First-principles data

| Formula | Symmetry | Case | Functional | Remark | Result |
|---|---|---|---|---|---|
| Hf8C5 | R-3m | (01-15) surface | r2SCAN meta-GGA | - | E_surf 2.46 J/m² |
| tetragonal Ta7Mo | I4/mmm | - | TM | - | DOS within ~0.2 eV of EF 1.202 states/eV per atom |
| monoclinic Y6C3S2 | C2/m | (10-1) surface, 3 Y termination above C3S2 | r2SCAN meta-GGA | - | direction-averaged surface stress (tensile positive) 1.5 N/m |
| La8P3S5 | R-3m | - | r2SCAN+rVV10 | - | elastic stiffness C11 143 GPa; elastic stiffness C12 44.4 GPa; elastic stiffness C13 63.0 GPa; elastic stiffness C33 121 GPa; elastic stiffness C44 67.8 GPa; elastic stiffness C14 -26.4 GPa |
| Ni3Si | Pm-3m | neutral Si vacancy, Si-rich | r2SCAN meta-GGA | - | formation energy E_f 3.52 eV |
| amorphous Hf59Si23Y18 oxynitride with 24% N | - | - | r2SCAN+rVV10 | a learned potential made the glass | mean Born effective charge of hafnium 4.76 e; mean Born effective charge of nitrogen -2.84 e; mean Born effective charge of oxygen -2.41 e; mean Born effective charge of silicon 3.43 e; mean Born effective charge of yttrium 3.89 e |
| tetragonal Cu2AuGaTe4 | I-42m | - | r2SCAN+rVV10 | - | density of states at the Fermi energy including spin-orbit interaction 0.53 per eV per atom |
| tetragonal Ti5NiPd4 | P4/mmm | - | r2SCAN meta-GGA | - | nickel site moment 0.34 Bohr magnetons |
| monoclinic Ca2ScVO6 | P2_1/c | - | r2SCAN meta-GGA | - | energy above the hull (EAH) 59 meV atom⁻¹; E_coh 6.23 eV atom⁻¹; mass density 3.97 g/cm^3 |
| Fe2CuGa | I4/mmm | - | r2SCAN meta-GGA | - | ε2 at 0.5 eV excluding the intraband (Drude) term 30; ε2 at 0.75 eV excluding the intraband (Drude) term 30; ε2 at 1 eV excluding the intraband (Drude) term 30; ε2 at 1.25 eV excluding the intraband (Drude) term 23; ε2 at 1.5 eV excluding the intraband (Drude) term 20; ε2 at 2 eV excluding the intraband (Drude) term 16 |
| rhombohedral In2BiSe | R-3m | - | DFT-LDA | - | ΔHf -0.18 eV atom⁻¹ |
| RuCo4Ni3 | Pmm2 | (110) surface, 8.1 Å film | DFT (PBEsol) | - | electron work function 5.18 eV |
| hexagonal La3AgSnSe7 | P6_3 | - | r2SCAN+rVV10 | - | one-dimensional r.m.s. amplitude of vibration of silver atoms at 0 K 0.048 angstrom; one-dimensional r.m.s. amplitude of vibration of lanthanum atoms at 0 K 0.038 angstrom; one-dimensional r.m.s. amplitude of vibration of tin atoms at 0 K 0.038 angstrom; one-dimensional r.m.s. amplitude of vibration of selenium atoms at 0 K 0.044 angstrom |
| cubic NbSi | P2_13 | - | r2SCAN meta-GGA | - | shortest Nb–Si bond length 2.56 angstrom |
| monoclinic CuF3 | C2/m | nanosheet, thickness 1 layer | r2SCAN+D4 | - | cleaving energy 0.19 J/m² |
| kagome Fe3Sn2 | - | (10-11) surface | r2SCAN meta-GGA | - | E_surf 1.06 J/m² |
| Nb2Rh5Al | Pbam | - | r2SCAN meta-GGA | metallic, and in good metals electrons carry most of the heat | bulk-to-shear modulus ratio 2.23; longitudinal wave velocity 6.17 km/s; transverse elastic wave velocity vt 3.27 km/s; average acoustic velocity 3.66 km/s; θD 446 K; amorphous limit of the lattice thermal conductivity 1.2 W m⁻¹ K⁻¹ |
| Nd3CoAlS7 | P63 | - | r2SCAN shifted to the HSE06 gap | - | ordinary-ray index of refraction at a wavelength of 589 nm 2.59; nc(589 nm) 2.89 |
| hexagonal CoNi6Cu2 | P-6m2 | - | r2SCAN meta-GGA | - | DOS at the Fermi level 0.93 per eV per atom |
| Ca3AlN3 | P21/c | - | r2SCAN meta-GGA | - | mean on-site interatomic force constant (IFC) for Ca 130 N/m; mean on-site interatomic force constant (IFC) for Al 334 N/m; mean on-site interatomic force constant (IFC) for N 181 N/m |
| orthorhombic ordered Ba0.5Sr1.5Si | Pmc2_1 | - | r2SCAN meta-GGA | - | isotropic average of the electronic dielectric tensor 13.62 |
| monoclinic Li2BeSiO4 | Pc | (032) surface | r2SCAN meta-GGA | may be polar | E_surf 1.04 J/m² |
| tetragonal MnPd3Al4 | P4/mmm | - | r2SCAN meta-GGA | - | shortest Pd–Al bond length 2.63 angstrom; shortest Mn–Al bond length 2.66 angstrom |
| orthorhombic TaAu3 | Pmmn | - | DFT (PBEsol) | - | volume 16.9 Å3/atom |
| monoclinic Na2Cu2CrTe4 | C2/m | (010) surface, 5.9 Å thin film | r2SCAN meta-GGA | - | net spin moment 0.37 μ_B/atom |
| Ba4Pu3MoO12 | Im-3m | - | r2SCAN meta-GGA | - | net spin moment 0.30 μ_B/atom |
| Fm-3m ScN(100) on Fm-3m MgS(100) | - | - | r2SCAN+rVV10 | - | ideal work of separation (W_sep) 0.56 J/m²; shortest nearest-neighbour distance across the interface 2.18 angstrom; interface dipole potential -0.62 eV |
| gamma-BiB3O6 | - | - | r2SCAN meta-GGA | - | one-dimensional r.m.s. amplitude of vibration of bismuth atoms at 0 K 0.032 angstrom; one-dimensional r.m.s. amplitude of vibration of boron atoms at 0 K 0.048 angstrom; one-dimensional r.m.s. amplitude of vibration of oxygen atoms at 0 K 0.051 angstrom |
| rhombohedral BaPdAgIn | R3m | - | r2SCAN meta-GGA | - | barium 5d density of states at the Fermi energy per eV per barium atom 0.48; palladium 4d density of states at the Fermi energy per eV per palladium atom 0.23; silver 4d density of states at the Fermi energy per eV per silver atom 0.053; indium 5s density of states at the Fermi energy per eV per indium atom 0.049; indium 5p density of states at the Fermi energy per eV per indium atom 0.94 |
| hexagonal Ti6CrSn2 | P-62m | - | r2SCAN meta-GGA | - | maximum integrated spin magnetization within an atomic sphere 2.07 Bohr magnetons |
| orthorhombic Ca2BiMnO6 | Cmc2_1 | - | r2SCAN+U | - | mean combined spin moment of each Mn atom and the polarization it induces 2 Bohr magnetons |
| Bi2MgTe4 | R-3m | - | r2SCAN+rVV10 | - | compression modulus 32 GPa |